{"compound": "intermetallic Sc₂Mg₃Al₃", "space_group": "P-6m2", "method": "r2SCAN", "interband ε_2 at 3 eV": 13, "interband ε_2 at 5 eV": 7.1}
{"compound": "intermetallic Sc₅HfPt₆", "space_group": "Immm", "method": "r2SCAN", "interband ε_2 at 3 eV": 2.8, "interband ε_2 at 5 eV": 19}
{"compound": "intermetallic Lu₆Cu₂₃", "space_group": "Fm-3m", "method": "r2SCAN", "interband ε_2 at 3 eV": 8.3, "interband ε_2 at 5 eV": 4.9}
{"compound": "gold bismuth antimonide AuBiSb", "space_group": "C2", "method": "r2SCAN+rVV10", "interband ε_2 at 3 eV": 15, "interband ε_2 at 5 eV": 6.1}
{"compound": "Ba2Au3Ga4Si", "space_group": "P-4m2", "method": "r2SCAN", "interband ε_2 at 3 eV": 11, "interband ε_2 at 5 eV": 5.5}
{"compound": "intermetallic Ba₂CdAl₇", "space_group": "P-4m2", "method": "r2SCAN", "interband ε_2 at 3 eV": 17, "interband ε_2 at 5 eV": 4.3}
{"compound": "BaLaAu2", "space_group": "P21/m", "method": "r2SCAN", "interband ε_2 at 0.5 eV": 49, "interband ε_2 at 0.75 eV": 38, "interband ε_2 at 1 eV": 36, "interband ε_2 at 1.25 eV": 27, "interband ε_2 at 1.5 eV": 18, "interband ε_2 at 2 eV": 10}
{"compound": "cerium americium nitride CeAm₂N₃", "space_group": "Immm", "method": "r2SCAN", "interband ε_2 at 3 eV": 7.7, "interband ε_2 at 5 eV": 4.0}
{"compound": "intermetallic BaMgCuGa", "space_group": "R3m", "method": "r2SCAN", "interband ε_2 at 3 eV": 10, "interband ε_2 at 5 eV": 4.4}
{"compound": "intermetallic NbRu₆Ga₅", "space_group": "Cmmm", "method": "r2SCAN", "interband ε_2 at 0.5 eV": 55, "interband ε_2 at 0.75 eV": 28, "interband ε_2 at 1 eV": 16, "interband ε_2 at 1.25 eV": 10, "interband ε_2 at 1.5 eV": 10, "interband ε_2 at 2 eV": 12}
{"compound": "yttrium scandium sulfide YSc₂S₄", "space_group": "Cmcm", "method": "r2SCAN", "interband ε_2 at 0.5 eV": 11, "interband ε_2 at 0.75 eV": 12, "interband ε_2 at 1 eV": 7.1, "interband ε_2 at 1.25 eV": 5.6, "interband ε_2 at 1.5 eV": 2.9, "interband ε_2 at 2 eV": 0.84}
{"compound": "CuZn2", "space_group": "Cmcm", "method": "r2SCAN", "interband ε_2 at 3 eV": 18, "interband ε_2 at 5 eV": 4.3}
{"compound": "MgSc2NbN4", "space_group": "P2/m", "method": "r2SCAN", "interband ε_2 at 3 eV": 6.8, "interband ε_2 at 5 eV": 5.9}
{"compound": "Mg₂Ir₅GeB₂", "space_group": "P4/mbm", "method": "r2SCAN", "interband ε_2 at 3 eV": 13, "interband ε_2 at 5 eV": 9.6}
{"compound": "intermetallic HfTiMnFe", "space_group": "F-43m", "method": "r2SCAN", "interband ε_2 at 0.5 eV": 30, "interband ε_2 at 0.75 eV": 22, "interband ε_2 at 1 eV": 23, "interband ε_2 at 1.25 eV": 15, "interband ε_2 at 1.5 eV": 12, "interband ε_2 at 2 eV": 13}
{"compound": "intermetallic BaAu₂Ga", "space_group": "Pmmn", "method": "r2SCAN", "interband ε_2 at 0.5 eV": 52, "interband ε_2 at 0.75 eV": 45, "interband ε_2 at 1 eV": 25, "interband ε_2 at 1.25 eV": 20, "interband ε_2 at 1.5 eV": 17, "interband ε_2 at 2 eV": 11}
{"compound": "Sc2PdAl6", "space_group": "P-3m1", "method": "r2SCAN", "interband ε_2 at 0.5 eV": 61, "interband ε_2 at 0.75 eV": 45, "interband ε_2 at 1 eV": 41, "interband ε_2 at 1.25 eV": 39, "interband ε_2 at 1.5 eV": 29, "interband ε_2 at 2 eV": 22}
{"compound": "intermetallic SrAg₄Ga₂", "space_group": "P4₂/mnm", "method": "r2SCAN", "interband ε_2 at 3 eV": 7.7, "interband ε_2 at 5 eV": 4.3}
{"compound": "LaHfSn3", "space_group": "P63/mmc", "method": "r2SCAN", "interband ε_2 at 0.5 eV": 28, "interband ε_2 at 0.75 eV": 37, "interband ε_2 at 1 eV": 41, "interband ε_2 at 1.25 eV": 30, "interband ε_2 at 1.5 eV": 23, "interband ε_2 at 2 eV": 29}
{"compound": "scandium bismuth oxide Sc₄Bi₂O", "space_group": "I4/mmm", "method": "r2SCAN", "interband ε_2 at 3 eV": 11, "interband ε_2 at 5 eV": 9.6}
{"compound": "intermetallic Tm₃Ni₆Al₂", "space_group": "Im-3m", "method": "r2SCAN", "interband ε_2 at 0.5 eV": 83, "interband ε_2 at 0.75 eV": 66, "interband ε_2 at 1 eV": 36, "interband ε_2 at 1.25 eV": 25, "interband ε_2 at 1.5 eV": 24, "interband ε_2 at 2 eV": 32}
{"compound": "TaMnRu2", "space_group": "P4/mmm", "method": "r2SCAN", "interband ε_2 at 0.5 eV": 43, "interband ε_2 at 0.75 eV": 38, "interband ε_2 at 1 eV": 23, "interband ε_2 at 1.25 eV": 23, "interband ε_2 at 1.5 eV": 22, "interband ε_2 at 2 eV": 26}
{"compound": "intermetallic ScMgGa₂", "space_group": "Cmcm", "method": "r2SCAN", "interband ε_2 at 0.5 eV": 32, "interband ε_2 at 0.75 eV": 35, "interband ε_2 at 1 eV": 28, "interband ε_2 at 1.25 eV": 25, "interband ε_2 at 1.5 eV": 23, "interband ε_2 at 2 eV": 22}
{"compound": "SmIr2B2", "space_group": "Fddd", "method": "r2SCAN", "interband ε_2 at 0.5 eV": 48, "interband ε_2 at 0.75 eV": 22, "interband ε_2 at 1 eV": 15, "interband ε_2 at 1.25 eV": 9.7, "interband ε_2 at 1.5 eV": 9.8, "interband ε_2 at 2 eV": 11}